Simulation summary

We ran r2SCAN+rVV10 on the ScN(100)/CaF2(111) interface and found that its work of separation is 0.86 J/m², its shortest distance across is 2.23 Å and its interface dipole is 0.49 eV.
When the Cu3Al(100)/ZnSe(110) interface is calculated with r2SCAN+rVV10 (remark: this method failed a lab check: work of separation), the work of separation is 0.92 J/m².
We ran r2SCAN+rVV10 on a Co(0001)/Ta-ended tungsten carbide-structured TaN(10−11) stack (remark: this method failed its lab check) and found that its work of separation is 4.49 J/m², its work of adhesion (at most twice the metal's surface energy) is 4.49 J/m² and its contact angle is 40 degrees.
We ran r2SCAN+rVV10 on I4/mmm MoSi2(110) on R-3m Ba2NF(0001) (remark: this method failed a lab check: work of separation) and found that its work of separation is 1.07 J/m².